Task: estimate the DFT-r2SCAN result for GaRuCu₂ (P4/mmm).
Answer: lightness (L*) 78, a* (CIELAB colour) 1, CIELAB b* (+ yellow, − blue) 8 and C*ab 8

Task: estimate the DFT-r2SCAN result for Zn₁₆MgY₂ (R3m).
Answer: lightness (L*) 83, a* (CIELAB colour) -1, CIELAB b* (+ yellow, − blue) -4 and C*ab 4

Q: What does DFT-r2SCAN give for GaTa₃B₂ (P6₃/mmc)?
A: The lightness (L*) is 76, the a* (CIELAB colour) is 3, the CIELAB b* (+ yellow, − blue) is 4 and the C*ab is 4.

Q: What does DFT-r2SCAN give for RuSc₆As₂ (P6̄2m)?
A: The lightness (L*) is 67, the a* (CIELAB colour) is 7, the CIELAB b* (+ yellow, − blue) is -4 and the C*ab is 8.

Task: estimate the DFT-r2SCAN result for Mg2AgAu4Al (R-3m).
Answer: lightness (L*) 92, a* (CIELAB colour) -3, CIELAB b* (+ yellow, − blue) -1 and C*ab 3

Task: estimate the DFT-r2SCAN result for Ni₂LaSi₂ (P4/nmm).
Answer: lightness (L*) 72, a* (CIELAB colour) -1, CIELAB b* (+ yellow, − blue) 3 and C*ab 4

Task: estimate the DFT-r2SCAN result for RhScSi (Pnma).
Answer: lightness (L*) 75, a* (CIELAB colour) -4, CIELAB b* (+ yellow, − blue) 3 and C*ab 5

Task: estimate the DFT-r2SCAN result for Al₂Au₄ScY (R3̄m).
Answer: lightness (L*) 81, a* (CIELAB colour) 0.00, CIELAB b* (+ yellow, − blue) 7 and C*ab 7

Q: What does DFT-r2SCAN give for Pt₂Si₃ (Pnma)?
A: The lightness (L*) is 76, the a* (CIELAB colour) is -2, the CIELAB b* (+ yellow, − blue) is 7 and the C*ab is 7.

Task: estimate the DFT-r2SCAN result for Ga₃Ni₄La₂ (Cmce).
Answer: lightness (L*) 79, a* (CIELAB colour) 1, CIELAB b* (+ yellow, − blue) 3 and C*ab 4

Q: What does DFT-r2SCAN give for Pd₂Te (I4/mmm)?
A: The lightness (L*) is 81, the a* (CIELAB colour) is -2, the CIELAB b* (+ yellow, − blue) is 3 and the C*ab is 4.

Q: What does DFT-r2SCAN give for MnVSb (F4̄3m)?
A: The lightness (L*) is 69, the a* (CIELAB colour) is 6, the CIELAB b* (+ yellow, − blue) is -5 and the C*ab is 8.